Calculations on a (011)-oriented surface of Mn₆UGe₆ [Immm, no. 71] with r2SCAN meta-GGA yield a work function of 4.53 eV.

Calculations on melt-quenched amorphous titanium lanthanum oxide (Ti₀.₇₅La₀.₂₅O₁.₈₇₅) with r2SCAN meta-GGA (remark: a learned potential made the glass) yield a zero-frequency dielectric constant of 26.618.

Calculations on Fr2GeO3 [Cmce] (temperature: 300) with r2SCAN meta-GGA yield a highest principal lattice thermal conductivity (LTC) at 300 K from an r2SCAN phonon BTE calculation of 1.17 W m⁻¹ K⁻¹, an isotopically pure average lattice thermal conductivity at 300 K (r2SCAN, BTE) of 0.70 W m⁻¹ K⁻¹, a proportion of heat-carrying phonon scattering due to four-phonon interactions in an r2SCAN BTE calculation at 300 K of 14.6 %, a phonon MFP at 50% of cumulative κL at 300 K from the Boltzmann transport equation with r2SCAN of 2.6 nm, a lattice thermal conductivity along the a axis at 300 K from the Boltzmann transport equation with r2SCAN of 1.17 W m⁻¹ K⁻¹ and a phonon thermal conductivity along b at 300 K from r²SCAN Boltzmann transport calculations of 0.49 W m⁻¹ K⁻¹.

With HSE06 with spin–orbit coupling, we obtain for BPSe₄ [I4̄, no. 82] a σ/τ (undoped, 900 K) of 2.2e-05 ×10¹⁸ per Ω m s.

Calculations on Ag₅LiCl₈ [I4̄, no. 82] with r2SCAN meta-GGA yield a volume-normalized absorption cross section of a small nanosphere in water (400–700 nm) of 5.5 μm²/μm³ and a volume-normalized absorption cross section of a small nanosphere in water (700–1350 nm) of 21 μm²/μm³.

With r2SCAN meta-GGA, we obtain for Pd₅LaP₂ [Immm, no. 71] a distance between the nearest palladium and phosphorus atoms of 2.30 angstrom and a distance between the nearest lanthanum and phosphorus atoms of 3.16 angstrom.

Calculations on MnP-type NiSi (-1% [100] uniaxial strain) with SevenNet-l3i5 (machine-learned potential) yield a softest optical mode frequency at q = 0 (negative if unstable) of 120.8 cm⁻¹.

With r²SCAN+rVV10, we obtain for FrK2Sb [Fm-3m] a distance to the convex hull of 0.0 meV/atom, a ρ_calc of 4.38 g/cm³ and a formation energy with SOC of -0.564 eV/atom.

With r2SCAN meta-GGA, we obtain for SnMg₂₃Y₆ [Fm3̄m, no. 225] a volume-normalized absorption cross section of a small nanosphere in water (400–700 nm) of 16 μm²/μm³ and a volume-normalized absorption cross section of a small nanosphere in water (700–1350 nm) of 4.5 μm²/μm³.

Calculations on C₁₂H₂₄Br₂CaN₆O₇ [C2, no. 5] with HSE06 hybrid DFT yield a calculated minimum direct energy gap of 5.86 eV and a calculated Eg (with SOC) of 5.65 eV.

With HSE06 hybrid DFT, we obtain for ZnCdSSe [P6̄m2, no. 187] (remark: without LO-TO splitting) a highest phonon wavenumber at q = 0 (without LO–TO splitting) of 266 cm⁻¹.

Calculations on W₃Gd₂O₁₂ [Pbcn, no. 60] with r²SCAN and HSE06 yield a strongest IR peak position of 826 cm⁻¹, an IIR of the strongest band of 4083 km/mol, a ΣI_IR of 14624 km/mol and a wavenumber of the highest-lying longitudinal polar phonon of 1002 cm⁻¹.

Calculations on Cs3KAu2As2 [Pm] with r²SCAN+D4 (remark: doubtful) yield a relative permittivity εr (electronic contribution, averaged over directions) of 6.336 and an orientationally averaged refractive index in the long-wavelength limit of 2.517.

Calculations on HfTi5O6 [P-6] with r²SCAN+U yield a net magnetic moment μ of 0.01 μ_B/atom.

With r2SCAN meta-GGA, we obtain for CuZrHfMg [P4mm, no. 99] a distance between the nearest magnesium and copper atoms of 2.76 angstrom, a distance between the nearest hafnium and copper atoms of 2.78 angstrom and a distance between the nearest hafnium and zirconium atoms of 3.09 angstrom.

Calculations on MoKCs₂Cl₆ [Fm3̄m, no. 225] with r²SCAN+U+rVV10 yield an average Bader charge of Cs of 0.89 e, an average Bader charge of K of 0.84 e, an average Bader charge of Mo of 1.77 e and an average Bader charge of Cl of -0.73 e.

Calculations on GaTaHfC [P3̄m1, no. 164] ((112̄0)-plane biaxial strain: -1%) with PET-MAD-S 1.6 (machine-learned potential) yield a softest optical mode frequency at q = 0 (negative if unstable) of 60.88 cm⁻¹.

Calculations on Pt₅Rh₆Co [Immm, no. 71] with r2SCAN meta-GGA yield a mean atoms-in-molecules (AIM) basin volume for Co of 10.0 Å3, a mean atoms-in-molecules (AIM) basin volume for Rh of 13.7 Å3 and a mean atoms-in-molecules (AIM) basin volume for Pt of 15.8 Å3.

Calculations on orthorhombic Y₃TaO₇(100) with a cubic ZnS(110) overlayer with r²SCAN+rVV10 yield a work of separation of 0.844 J/m2, a shortest interatomic distance across the interface of 1.92 angstrom and an interfacial dipole energy of 1.79 eV.

Calculations on CrBa₂O₄ [P2₁/c, no. 14] with r²SCAN+U shifted to the HSE06 gap yield a principal index of refraction at λ = 589 nm with vibration direction 9° from c of 1.94, a refractive index (589 nm, nearly ⊥ bc plane) of 1.99 and a refractive index for 589 nm light polarised parallel to the b-axis of 2.02.

Calculations on Ta₃Ge₂ [P4/mbm, no. 127] with r2SCAN meta-GGA yield a 5d orbital population per Ta atom (occupied states) of 4.1, a centroid of the occupied Ta 5d PDOS (EF = 0) of -3.01 eV, a 4s orbital population per Ge atom (occupied states) of 1.2, a centroid of the occupied Ge 4s PDOS (EF = 0) of -10.56 eV, a 4p orbital population per Ge atom (occupied states) of 2.9 and a centroid of the occupied Ge 4p PDOS (EF = 0) of -4.72 eV.

With r2SCAN meta-GGA, we obtain for RhPt3Sn2 [Pmc21] an ε2^inter(3 eV) of 12 and an ε2^inter(5 eV) of 8.6.

With r2SCAN meta-GGA, we obtain for TiCr₂K₂S₆ [C2/m, no. 12] an electron effective mass me* along the a direction of 2.1 m_0, an electron effective mass me* along the b direction of 3.3 m_0 and an effective mass of electrons along the ab-plane normal of 21 m_0.

Calculations on a random substitutional alloy of Ca₂Ge₀.₂₅Si₀.₇₅O₄ [Pnma, no. 62] with HSE06 hybrid DFT yield a calculated Eg (with SOC) of 5.76 eV, a calculated minimum direct energy gap of 5.94 eV and a calculated bandgap bowing coefficient b of 0.29 eV.